DFT results

compound & space group & theory & magnetic moment per atom [μB per atom] \\
\hline
Cs$_4$SrPu$_3$O$_{12}$ & Im$\bar{3}$m & r²SCAN & 0.30 \\
Ga16SnGe7S8 & I-4 & r²SCANh & 0.00 \\
AlTiTaO$_6$ & P4$_2$nm & BEEF-vdW & 0.00 \\
Ce$_2$BiO$_2$ & I4/mmm & r²SCAN & 0.29 \\
MnTa$_2$S$_6$ & C2/m & r²SCAN+rVV10 & 0.00 \\
TlRuH$_2$Cl$_8$ & P$\bar{1}$ & r²SCAN+rVV10 & 0.00 \\
HoSe & I4/mmm & LDA & 0.00 \\
BaAgCoF$_6$ & P1 & r²SCAN+U & 0.00 \\